Calculated properties

Cd2PdNpO6 (C2/m) by r2SCAN+U -> formation energy -1.82 eV/atom
AgCs₄I₃ (Cmmm, orthorhombic) by r2SCAN + SOC -> r2SCAN gap with the coupling 2.46 eV
AgCuZnSnSe4 (I-4), Cu vacancy, in the growth that favours it most by r2SCAN+rVV10 with HSE06 band edges -> formation energy with Fermi level at valence band top (charge 0) 0.62 eV, formation energy with Fermi level at valence band top (charge -1) 0.65 eV
F₁₂Hg₃Na₄Sr (Im3̄, cubic) by r2SCAN -> electron density of states mass 0.70 m_e, effective density of conduction states at 300 K 1.5e+19 per cm³, distance to the next conduction band 1.77 eV, distance to the next valence band 0.00 eV
Na4Sn4(C2O4)3F6 (P-1) by r2SCAN -> elastic constant (C24) 2.0 GPa, elastic constant (C25) 2.2 GPa, elastic constant (C26) 0.8 GPa, elastic constant (C34) 2.9 GPa, elastic constant (C35) 6.0 GPa, elastic constant (C36) 1.6 GPa
ordered Mg₀.₅Hg₀.₂₅Cd₀.₂₅S (I4̄2m, tetragonal), interstitial H atom, under the most favorable growth conditions for the defect by r2SCAN with HSE06 band edges -> formation energy with Fermi level at valence band top (charge +1) -0.25 eV, formation energy with Fermi level at valence band top (charge -1) 4.26 eV
As₂AuPd₅ (Immm, orthorhombic) by r2SCAN -> states at the Fermi level per eV per atom of its element (Pd 4d) 0.32, states at the Fermi level per eV per atom of its element (Au 5d) 0.11, states at the Fermi level per eV per atom of its element (As 4s) 0.065, states at the Fermi level per eV per atom of its element (As 4p) 0.51
HfMo₄Ta₅ (P4/mmm, tetragonal), (101)-oriented surface, thickness t = 12.6 Å by MACE-MPA-0 (machine-learned potential) -> surface energy 2.92 J/m2
AlO₆RuSr₂ (Fm3̄m, cubic), +0.5% (001) biaxial strain by HSE12s (remark: not the ground state) -> lowest optical phonon at the zone centre (negative if imaginary) 50.56 cm⁻¹
ι-Ce₇O₁₂ by r2SCAN+U -> states at the Fermi level 1.37 per eV per atom
Br₆SnTl₃ (R3̄, rhombohedral), 119Sn Mössbauer spectrum by r2SCAN+rVV10 -> mean isomer shift against CaSnO3 or SnO2 2.64 mm/s
Na₃AsS₃ (sodium thioarsenite) (P2₁3, cubic), antisite As on the S sublattice by HSE06 -> transition level above valence band (+3/+2) 0.21 eV, transition level below conduction band (+3/+2) 3.22 eV, transition level above valence band (+2/+1) 0.41 eV, transition level below conduction band (+2/+1) 3.02 eV, transition level above valence band (+1/0) 1.47 eV, transition level below conduction band (+1/0) 1.96 eV
Sb₂Se₄V (C2/m, monoclinic), at T = 600 K by r2SCAN+rVV10 -> median free path (heat carriers) 9.7 nm, median speed (heat carriers) 1.7 km/s, median lifetime (heat carriers) 5.0 ps
Pnnm RuP2(101) on Pnnm FeP2(101) by r2SCAN+rVV10 -> work of separation 4.01 J/m², shortest distance across 2.24 Å, interface dipole 0.256 eV
GdOPZn (R3̄m, rhombohedral) by r2SCAN -> energy above hull 0.0 meV/atom, cohesive energy 4.98 eV/atom, density 6.65 g/cm³
V₃Zn (Cmmm, orthorhombic) by r2SCAN -> unscreened plasma energy of free electrons 4.69 eV, least unscreened plasma energy over polarisations 3.40 eV, lowest plasmon 16.98 eV, sunlight absorbed by an opaque piece 38 %, daylight through a 10 nm film 20 %, width of hyperbolic range 0.00 eV